DFT results

We ran SevenNet-0 (machine-learned potential) on Mn2CoCuZn4 [Pmmm] and found that its unit cell volume is 103.8 Å³ and its number of formula units Z is 1.
When Pb<sub>6</sub>SSe<sub>3</sub>Te<sub>2</sub> [Pm, #6] is calculated with PET-OMAD-S (machine-learned potential), the unit cell volume (Z = 1) is 354.6 Å³.
When PdNiGe2 [Pmc21] is calculated with DFT (PBE), the unit cell volume (Z = 2) is 121.2 Å³.
We ran r2SCAN-L on PdSnBi<sub>2</sub> [Cmmm, #65] and found that its unit cell volume is 223.1 Å³, its number of atoms in the cell is 8 and its volume per atom is 27.89 Å³.
We ran PBE0 on MnPS<sub>3</sub> [C2/m, #12] and found that its unit cell volume is 470.0 Å³ and its number of atoms in the cell is 20.
When TiWO4 [P21/m] is calculated with DFT (r2SCAN), the unit cell volume (12 atoms) is 133.8 Å³ and the volume per atom is 11.15 Å³.
We ran PET-OMat-S (machine-learned potential) on Ta<sub>4</sub>CoGe [I422, #97] and found that its unit cell volume is 195.3 Å³, its number of formula units Z is 2 and its volume per atom is 16.28 Å³.
We ran DFT (r2SCAN) on Y<sub>3</sub>Pd<sub>2</sub>AgIn<sub>3</sub> [P-62m, #189] and found that its unit cell volume (Z = 1) is 199.4 Å³.
We ran DFT (PBEsol) on La<sub>2</sub>C [P4/mmm, #123] and found that its unit cell volume is 75.31 Å³ and its number of formula units Z is 1.
We ran DFT (r2SCAN) on Lu<sub>2</sub>O<sub>3</sub> [Pnma, #62] and found that its unit cell volume is 261.6 Å³ and its number of formula units Z is 4.
We ran DFT (r2SCAN) on Sc<sub>2</sub>InYN<sub>4</sub> [P4mm, #99] and found that its unit cell volume (Z = 1) is 101.2 Å³.
When β-GeS<sub>2</sub> is calculated with optB86b-vdW, the unit cell volume is 1232 Å³, the number of formula units Z is 16 and the volume per atom is 25.67 Å³.